{"formula": "triclinic MgZnSn2P3Sb", "sg": "P1", "xc": "PET-OMAD-S (machine-learned potential)", "unit-cell volume [Å³]": 203.5, "number of formula units Z": 1}
{"formula": "monoclinic aluminum gallium arsenide Al7GaAs8", "sg": "Pm", "xc": "GFN1-xTB (tight binding)", "cell volume V [Å³]": 351.6, "number of formula units Z": 1, "volume per atom [Å³]": 21.97}
{"formula": "gamma-CuBr", "xc": "PET-OMAD-S (machine-learned potential)", "unit cell volume [Å³]": 174.4, "number of atoms in the cell": 8}
{"formula": "monoclinic Cs2Rb3Na2Ag8V5O20", "sg": "C2", "xc": "r2SCAN+rVV10", "cell volume V (80 atoms) [Å³]": 1265}
{"formula": "Y15C19", "sg": "P4/mnc", "xc": "r2SCAN", "unit cell volume (68 atoms) [Å³]": 1035}
{"formula": "orthorhombic ordered TiGe0.5Si0.5", "sg": "C222", "xc": "PBEsol", "unit cell volume [Å³]": 128.1, "number of atoms in the cell": 8, "volume per atom [Å³]": 16.01}
{"formula": "trigonal intermetallic PdCu2Bi", "sg": "P3", "xc": "r2SCAN+rVV10", "unit-cell volume [Å³]": 204.4, "number of formula units Z": 3, "volume per atom [Å³]": 17.03}
{"formula": "Zr3In", "sg": "Cmcm", "xc": "r2SCAN", "cell volume V (Z = 4) [Å³]": 373.6}
{"formula": "trigonal intermetallic Pd2Zn3", "sg": "P-3m1", "xc": "optB88-vdW", "unit cell volume [Å³]": 83.33, "number of formula units Z": 1}
{"formula": "orthorhombic KTeF5", "sg": "Pnma", "xc": "r2SCAN", "conventional cell volume (28 atoms) [Å³]": 470.4, "volume per atom [Å³]": 16.80}
{"formula": "tetragonal LaReSbBi", "sg": "I4/mmm", "xc": "PBE", "cell volume V (Z = 4) [Å³]": 424.6}
{"formula": "rock-salt NbC", "sg": "Fm-3m", "xc": "SCAN", "unit cell volume (8 atoms) [Å³]": 89.60}
{"formula": "C14H15NO4", "sg": "P-1", "xc": "r2SCAN+rVV10", "unit-cell volume (68 atoms) [Å³]": 568.5, "volume per atom [Å³]": 8.360}
{"formula": "Ni2ScNbO6", "sg": "P21/c", "xc": "r2SCAN+U", "conventional cell volume (Z = 4) [Å³]": 443.2, "volume per atom [Å³]": 11.08}
{"formula": "RbHgF2Br", "sg": "P21/m", "xc": "PET-MAD-S 1.6 (machine-learned potential)", "volume of the unit cell (10 atoms) [Å³]": 255.8, "volume per atom [Å³]": 25.58}
{"formula": "orthorhombic copper titanium sulfide CuTiS2", "sg": "Pmn2_1", "xc": "r2SCAN+rVV10", "unit-cell volume [Å³]": 128.7, "number of atoms in the cell": 8, "volume per atom [Å³]": 16.09}
{"formula": "orthorhombic intermetallic LaPdGaAl2", "sg": "Imm2", "xc": "r2SCAN", "unit cell volume (10 atoms) [Å³]": 202.8}
{"formula": "W3Al", "sg": "Immm", "xc": "PBE", "unit cell volume [Å³]": 126.5, "number of atoms in the cell": 8}
{"formula": "Cs2PbAuF6", "sg": "Fm-3m", "xc": "r2SCAN", "cell volume [Å³]": 802.4, "number of atoms in the cell": 40, "volume per atom [Å³]": 20.06}
{"formula": "2H-GaAs", "xc": "SevenNet-l3i5 (machine-learned potential)", "conventional cell volume (4 atoms) [Å³]": 95.16, "volume per atom [Å³]": 23.79}
{"formula": "trigonal In3PAs2", "sg": "P3m1", "xc": "rSCAN", "cell volume [Å³]": 165.1, "number of atoms in the cell": 6}
{"formula": "tetragonal intermetallic Fe2CoPd5", "sg": "P4/mmm", "xc": "PET-OMat-S (machine-learned potential)", "conventional cell volume [Å³]": 112.9, "number of atoms in the cell": 8}
{"formula": "tetragonal tin oxide SnO2", "sg": "I-4", "xc": "PBEsol", "volume of the conventional unit cell (Z = 8) [Å³]": 551.3}
{"formula": "Na2Sn2O5", "sg": "C2/m", "xc": "r2SCAN", "cell volume V (18 atoms) [Å³]": 290.8, "volume per atom [Å³]": 16.15}